Ni$_5$PdP$_2$ (Immm, No. 71) by r2SCAN => mean net atomic charge of Ni from Bader analysis 0.11 e, mean net atomic charge of Pd from Bader analysis 0.05 e, mean net atomic charge of P from Bader analysis -0.30 e
Zr$_3$RuRh$_2$Ga$_3$ (P-62m, No. 189) by r2SCAN => mean net atomic charge of Zr from Bader analysis 1.59 e, mean net atomic charge of Ru from Bader analysis -1.10 e, mean net atomic charge of Rh from Bader analysis -1.58 e, mean net atomic charge of Ga from Bader analysis -0.17 e
C$_{11}$H$_{12}$N$_2$O$_9$ (P-1, No. 2) by r2SCAN+rVV10 => mean net atomic charge of C from Bader analysis 0.45 e, mean net atomic charge of H from Bader analysis 0.18 e, mean net atomic charge of O from Bader analysis -0.87 e, mean net atomic charge of N from Bader analysis 0.36 e
KNaTl$_2$Br$_8$ (I-4, No. 82) by r2SCAN+rVV10 => mean net atomic charge of K from Bader analysis 0.85 e, mean net atomic charge of Na from Bader analysis 0.90 e, mean net atomic charge of Tl from Bader analysis 1.12 e, mean net atomic charge of Br from Bader analysis -0.50 e
Ag$_2$Ga$_4$Al$_3$ (P-1, No. 2) by r2SCAN => mean net atomic charge of Ag from Bader analysis -0.62 e, mean net atomic charge of Ga from Bader analysis -0.36 e, mean net atomic charge of Al from Bader analysis 0.89 e
Sr$_4$ZnIn$_3$ (P4/mmm, No. 123) by r2SCAN => mean net atomic charge of Sr from Bader analysis 1.27 e, mean net atomic charge of Zn from Bader analysis -1.23 e, mean net atomic charge of In from Bader analysis -1.28 e
Tl2Cu2PuSe4 (C2/m) by r2SCAN+rVV10 => mean net atomic charge of Tl from Bader analysis 0.57 e, mean net atomic charge of Cu from Bader analysis 0.37 e, mean net atomic charge of Pu from Bader analysis 1.74 e, mean net atomic charge of Se from Bader analysis -0.90 e
HfTiZn (I4mm) by r2SCAN => mean net atomic charge of Hf from Bader analysis 0.27 e, mean net atomic charge of Ti from Bader analysis 0.88 e, mean net atomic charge of Zn from Bader analysis -1.14 e
K$_2$Ni$_3$S$_4$ (Fddd, No. 70) by r2SCAN => mean net atomic charge of K from Bader analysis 0.83 e, mean net atomic charge of Ni from Bader analysis 0.47 e, mean net atomic charge of S from Bader analysis -0.76 e
NiCoTeO$_6$ (P4$_2$nm, No. 102) by r2SCAN+U => mean net atomic charge of Ni from Bader analysis 1.46 e, mean net atomic charge of Co from Bader analysis 1.71 e, mean net atomic charge of Te from Bader analysis 3.40 e, mean net atomic charge of O from Bader analysis -1.09 e
K$_2$In$_2$Se$_3$ (C2/m, No. 12) by r2SCAN+rVV10 => mean net atomic charge of K from Bader analysis 0.81 e, mean net atomic charge of In from Bader analysis 0.78 e, mean net atomic charge of Se from Bader analysis -1.06 e
Sc$_5$GaSn$_3$ (P6$_3$/mcm, No. 193) by r2SCAN => mean net atomic charge of Sc from Bader analysis 1.40 e, mean net atomic charge of Ga from Bader analysis -1.27 e, mean net atomic charge of Sn from Bader analysis -1.91 e
Y$_6$CSe$_2$S$_3$ (C2/m, No. 12) by r2SCAN => mean net atomic charge of Y from Bader analysis 1.74 e, mean net atomic charge of C from Bader analysis -2.45 e, mean net atomic charge of Se from Bader analysis -1.54 e, mean net atomic charge of S from Bader analysis -1.64 e
ScCuSn (P6$_3$mc, No. 186) by r2SCAN => mean net atomic charge of Sc from Bader analysis 1.52 e, mean net atomic charge of Cu from Bader analysis -0.68 e, mean net atomic charge of Sn from Bader analysis -0.85 e
LaMn$_6$Ge$_6$ (Immm, No. 71) by r2SCAN => mean net atomic charge of La from Bader analysis 1.37 e, mean net atomic charge of Mn from Bader analysis 0.45 e, mean net atomic charge of Ge from Bader analysis -0.68 e
Mg$_3$AgGa$_4$ (Immm, No. 71) by r2SCAN => mean net atomic charge of Mg from Bader analysis 1.52 e, mean net atomic charge of Ag from Bader analysis -0.58 e, mean net atomic charge of Ga from Bader analysis -0.99 e
PuTaO$_6$ (C2/m, No. 12) by r2SCAN+U => mean net atomic charge of Pu from Bader analysis 2.89 e, mean net atomic charge of Ta from Bader analysis 3.06 e, mean net atomic charge of O from Bader analysis -0.99 e
Rb$_2$CrAs$_2$ (Ibam, No. 72) by r2SCAN+rVV10 => mean net atomic charge of Rb from Bader analysis 0.76 e, mean net atomic charge of Cr from Bader analysis 0.88 e, mean net atomic charge of As from Bader analysis -1.20 e
Cs$_3$AgSe$_2$ (R-3c, No. 167) by r2SCAN+rVV10 => mean net atomic charge of Cs from Bader analysis 0.76 e, mean net atomic charge of Ag from Bader analysis 0.00 e, mean net atomic charge of Se from Bader analysis -1.15 e
La$_7$Co$_2$Zn$_2$ (Cmmm, No. 65) by r2SCAN => mean net atomic charge of La from Bader analysis 0.85 e, mean net atomic charge of Co from Bader analysis -1.70 e, mean net atomic charge of Zn from Bader analysis -1.27 e
KNaUF$_6$ (P-3, No. 147) by r2SCAN+U => mean net atomic charge of K from Bader analysis 0.90 e, mean net atomic charge of Na from Bader analysis 0.91 e, mean net atomic charge of U from Bader analysis 2.91 e, mean net atomic charge of F from Bader analysis -0.79 e
Mg$_5$Ni$_4$Ag (P4/mmm, No. 123) by r2SCAN => mean net atomic charge of Mg from Bader analysis 1.56 e, mean net atomic charge of Ni from Bader analysis -1.64 e, mean net atomic charge of Ag from Bader analysis -1.21 e
CaMg$_{30}$NiO$_{32}$ (P4/mmm, No. 123) by r2SCAN+U => mean net atomic charge of Ca from Bader analysis 1.47 e, mean net atomic charge of Mg from Bader analysis 1.74 e, mean net atomic charge of Ni from Bader analysis 1.25 e, mean net atomic charge of O from Bader analysis -1.72 e
CuGaMo$_2$O$_8$ (C2/c, No. 15) by r2SCAN => mean net atomic charge of Cu from Bader analysis 1.09 e, mean net atomic charge of Ga from Bader analysis 2.06 e, mean net atomic charge of Mo from Bader analysis 2.79 e, mean net atomic charge of O from Bader analysis -1.09 e
ZnMnSnO$_4$ (P4$_1$22, No. 91) by r2SCAN+U => mean net atomic charge of Zn from Bader analysis 1.35 e, mean net atomic charge of Mn from Bader analysis 1.50 e, mean net atomic charge of Sn from Bader analysis 2.53 e, mean net atomic charge of O from Bader analysis -1.34 e
Ca$_3$Ni$_2$Al$_2$ (Pbcm, No. 57) by r2SCAN => mean net atomic charge of Ca from Bader analysis 1.29 e, mean net atomic charge of Ni from Bader analysis -1.92 e, mean net atomic charge of Al from Bader analysis -0.01 e
Pd$_4$Pt$_2$In (C2/m, No. 12) by r2SCAN => mean net atomic charge of Pd from Bader analysis -0.11 e, mean net atomic charge of Pt from Bader analysis -0.24 e, mean net atomic charge of In from Bader analysis 0.92 e
ordered Mg$_{0.5}$Zn$_{0.5}$Cu (P4/mmm, No. 123) by r2SCAN => mean net atomic charge of Mg from Bader analysis 1.56 e, mean net atomic charge of Cu from Bader analysis -0.82 e, mean net atomic charge of Zn from Bader analysis 0.07 e
C$_9$H$_{20}$Cl$_2$N$_2$O$_5$Pt (P-1, No. 2) by r2SCAN+rVV10 => mean net atomic charge of N from Bader analysis -1.05 e, mean net atomic charge of H from Bader analysis 0.14 e, mean net atomic charge of Pt from Bader analysis 1.35 e, mean net atomic charge of C from Bader analysis 0.53 e, mean net atomic charge of O from Bader analysis -1.17 e, mean net atomic charge of Cl from Bader analysis -0.51 e
Ag3Au3Zn2 (Cmcm) by r2SCAN => mean net atomic charge of Ag from Bader analysis 0.11 e, mean net atomic charge of Au from Bader analysis -0.47 e, mean net atomic charge of Zn from Bader analysis 0.53 e
MnCuGa (P6$_3$/mmc, No. 194) by r2SCAN => mean net atomic charge of Mn from Bader analysis 0.62 e, mean net atomic charge of Cu from Bader analysis -0.46 e, mean net atomic charge of Ga from Bader analysis -0.16 e
ordered Ta$_{2.5}$Nb$_{2.5}$Rh (C2/m, No. 12) by r2SCAN => mean net atomic charge of Ta from Bader analysis 0.15 e, mean net atomic charge of Nb from Bader analysis 0.40 e, mean net atomic charge of Rh from Bader analysis -1.36 e